TPSS gives TiGeSi in Imm2 a volume of the conventional unit cell (Z = 2) of 88.03 Å³.
PBEsol predicts that orthorhombic Mg$_{2}$Pb$_{4}$S$_{5}$Se in Pmm2 has a volume of the unit cell of 283.2 Å³, a number of atoms in the cell of 12 and a volume per atom of 23.60 Å³.
PBEsol predicts that Co2BiO6 in P-31m has a cell volume V (Z = 1) of 96.21 Å³.
r2SCAN gives monoclinic Li$_{4}$Sr$_{3}$CaGa$_{3}$AlN$_{8}$ in Pm a unit-cell volume of 754.8 Å³ and a number of atoms in the cell of 60.
PBEsol gives trigonal BaTiRuO$_{6}$ in P312 a unit cell volume (Z = 1) of 130.2 Å³.
r2SCAN gives trigonal PbTaAsO$_{6}$ in P312 a cell volume V of 122.5 Å³ and a number of formula units Z of 1.
LDA gives trigonal Al$_{2}$PAs in P3m1 a conventional cell volume (4 atoms) of 84.80 Å³.
MACE-MPA-0 (machine-learned potential) predicts that monoclinic In$_{2}$AlN$_{3}$ in C2/c has a volume of the unit cell of 277.3 Å³, a number of formula units Z of 4 and a volume per atom of 11.55 Å³.
r2SCAN+rVV10 gives Zn4Sb3Te in I-42m a volume of the conventional unit cell (Z = 2) of 437.9 Å³.
r2SCAN+U gives TlFeO4C in P2_12_12, No. 18 a unit-cell volume of 356.4 Å³ and a number of formula units Z of 4.
LDA predicts that VPt in P4/mmm has a unit cell volume of 26.97 Å³ and a number of atoms in the cell of 2.
PBEsol gives monoclinic Ni$_{2}$GeSi in P2$_{1}$ a conventional cell volume of 95.29 Å³ and a number of atoms in the cell of 8.
PET-OMat-S (machine-learned potential) predicts that Mo2ZrCN2 in P3m1 has a unit cell volume (Z = 1) of 65.64 Å³ and a volume per atom of 10.94 Å³.
r2SCAN+rVV10 gives cubic Na$_{2}$Ca$_{3}$Pd$_{8}$Pb$_{3}$ in Pm-3m a volume of the unit cell of 308.3 Å³ and a number of formula units Z of 1.
PET-OMAD-S (machine-learned potential) predicts that monoclinic Y$_{2}$Zn$_{3}$Al in Cm has a unit cell volume of 234.2 Å³ and a number of formula units Z of 2.
r2SCAN+rVV10 predicts that Ta10VCr in C2/m has a cell volume (24 atoms) of 408.1 Å³ and a volume per atom of 17.00 Å³.
PET-OMat-S (machine-learned potential) gives orthorhombic EuNi in Cmcm a unit cell volume (8 atoms) of 179.8 Å³ and a volume per atom of 22.48 Å³.
r2SCAN+rVV10 predicts that orthorhombic KTlBr$_{2}$ in Amm2 has a unit-cell volume (8 atoms) of 261.5 Å³.
PBEsol gives YAu2Cd in Fm-3m a cell volume of 321.0 Å³, a number of atoms in the cell of 16 and a volume per atom of 20.06 Å³.
r2SCAN gives monoclinic BaCo$_{4}$O$_{8}$ in C2/m a unit cell volume of 254.8 Å³ and a number of formula units Z of 2.
WC predicts that B2 NiMn has a volume of the unit cell of 23.85 Å³ and a number of formula units Z of 1.
HSE06 predicts that orthorhombic Mg$_{2}$Zr$_{2}$PdPt$_{3}$ in Imm2 has a unit cell volume (Z = 4) of 568.5 Å³.
optPBE-vdW predicts that hexagonal BSe in P6$_{3}$mc has a cell volume V (Z = 2) of 62.01 Å³ and a volume per atom of 15.50 Å³.
PBEsol predicts that CaAl2Te4 in P-42m has a volume of the unit cell (7 atoms) of 251.5 Å³ and a volume per atom of 35.94 Å³.